Calculated properties

PbMn2OsO8 (Cmmm) / r2SCAN+U / cell volume per atom 11 Å³/atom
Ni2PdAl3 (P4/mmm) / r²SCAN / cell volume per atom 13 Å³/atom